DFT results

LiMnPuO6 in P-31c was studied in r²SCAN shifted to the HSE06 gap, where its calculated absorption onset relative to the band gap equals 0.08 eV, its lowest photon energy with direct absorption coefficient α_dir ≥ 10 μm⁻¹ equals 2.82 eV, its absorption coefficient at 589 nm from direct transitions equals 0.00 per μm and its η_max of an ideal 0.5 μm thick solar cell (direct transitions only) equals 9.7 %.
Within r²SCAN+U+rVV10 shifted to the HSE06 gap, RbPbVCl6 in P312, no. 149 is found to have a calculated absorption onset relative to the band gap of 0.02 eV, a lowest photon energy with direct absorption coefficient α_dir ≥ 10 μm⁻¹ of 3.54 eV, an absorption coefficient at 589 nm from direct transitions of 0.00 per μm and a η_max of an ideal 0.5 μm thick solar cell (direct transitions only) of 8.7 %.
Within r²SCAN+rVV10 shifted to the HSE06 gap, Na2Pb2US6 in C2/m, no. 12 is found to have a calculated absorption onset relative to the band gap of 0.53 eV, a lowest photon energy with direct absorption coefficient α_dir ≥ 10 μm⁻¹ of 2.63 eV, an absorption coefficient at 589 nm from direct transitions of 0.15 per μm and a η_max of an ideal 0.5 μm thick solar cell (direct transitions only) of 12.5 %.
Within r²SCAN+rVV10 shifted to the HSE06 gap, Sr4Sb2S in Cmce, no. 64 is found to have a calculated absorption onset relative to the band gap of 0.19 eV, a lowest photon energy with direct absorption coefficient α_dir ≥ 10 μm⁻¹ of 2.09 eV, an absorption coefficient at 589 nm from direct transitions of 12 per μm and a η_max of an ideal 0.5 μm thick solar cell (direct transitions only) of 24.8 %.
Within r²SCAN shifted to the HSE06 gap, CuAlHfS4 in Imma is found to have a calculated absorption onset relative to the band gap of 0.08 eV, a lowest photon energy with direct absorption coefficient α_dir ≥ 10 μm⁻¹ of 2.77 eV, an absorption coefficient at 589 nm from direct transitions of 8.2 per μm and a η_max of an ideal 0.5 μm thick solar cell (direct transitions only) of 30.3 %.
Within r²SCAN shifted to the HSE06 gap with spin–orbit coupling, K3Tl5Br8 in R-3m is found to have a calculated absorption onset relative to the band gap of 0.12 eV, a lowest photon energy with direct absorption coefficient α_dir ≥ 10 μm⁻¹ of 3.98 eV, an absorption coefficient at 589 nm from direct transitions of 0.00 per μm and a η_max of an ideal 0.5 μm thick solar cell (direct transitions only) of 6.5 %.
Na2SbBr5 in C2 was studied in r²SCAN+rVV10 shifted to the HSE06 gap, where its calculated absorption onset relative to the band gap equals 0.06 eV, its lowest photon energy with direct absorption coefficient α_dir ≥ 10 μm⁻¹ equals 2.06 eV and its η_max of an ideal 0.5 μm thick solar cell (direct transitions only) equals 21.1 %.
ScTaPt2Sn2 in Pmn21 was studied in r²SCAN shifted to the HSE06 gap, where its calculated absorption onset relative to the band gap equals 0.79 eV, its lowest photon energy with direct absorption coefficient α_dir ≥ 10 μm⁻¹ equals 2.06 eV, its absorption coefficient at 589 nm from direct transitions equals 14 per μm and its η_max of an ideal 0.5 μm thick solar cell (direct transitions only) equals 14.4 %.
Within r²SCAN shifted to the HSE06 gap, Na2HfSe2S in C2/m, no. 12 is found to have a calculated absorption onset relative to the band gap of 0.44 eV, a lowest photon energy with direct absorption coefficient α_dir ≥ 10 μm⁻¹ of 3.05 eV, an absorption coefficient at 589 nm from direct transitions of 0.00 per μm and a η_max of an ideal 0.5 μm thick solar cell (direct transitions only) of 5.0 %.
Within r²SCAN shifted to the HSE06 gap, YAg2SbSe4 in P2/m, no. 10 is found to have a calculated absorption onset relative to the band gap of 1.09 eV, a lowest photon energy with direct absorption coefficient α_dir ≥ 10 μm⁻¹ of 1.85 eV, an absorption coefficient at 589 nm from direct transitions of 35 per μm and a η_max of an ideal 0.5 μm thick solar cell (direct transitions only) of 4.2 %.
LaWN3 in Pmc21 was studied in r²SCAN shifted to the HSE06 gap, where its calculated absorption onset relative to the band gap equals 0.84 eV, its lowest photon energy with direct absorption coefficient α_dir ≥ 10 μm⁻¹ equals 2.61 eV, its absorption coefficient at 589 nm from direct transitions equals 1.6 per μm and its η_max of an ideal 0.5 μm thick solar cell (direct transitions only) equals 10.5 %.
Within r²SCAN+rVV10 shifted to the HSE06 gap, K3Al2Sb3 in Cmcm is found to have a calculated absorption onset relative to the band gap of 0.05 eV, a lowest photon energy with direct absorption coefficient α_dir ≥ 10 μm⁻¹ of 2.12 eV, an absorption coefficient at 589 nm from direct transitions of 9.3 per μm and a η_max of an ideal 0.5 μm thick solar cell (direct transitions only) of 30.5 %.